AgPd4Sn in F-43m by rMS-RPBEl -> unit cell volume 409.6 Å³, number of atoms in the cell 24, volume per atom 17.07 Å³